First-principles data

Within PBEsol+U, CsRbNiO$_{2}$ (space group Cmcm) (remark: another spin order may be lower) is found to have a net magnetic moment of 2.0 μB/formula unit.
Ba2CoSbO6 (space group C2/c) was studied in GGA-PBEsol, where its net magnetic moment equals 0.00 μB/formula unit.
TlOs(PO$_{4}$)$_{2}$ (space group P$\bar{3}$) was studied in r²SCAN, where its net magnetic moment equals 0.00 μB/formula unit.
Within r2SCAN+rVV10, N$_{2}$SeS$_{2}$O$_{2}$ (space group C2/c) is found to have a net magnetic moment of 0.00 μB/formula unit.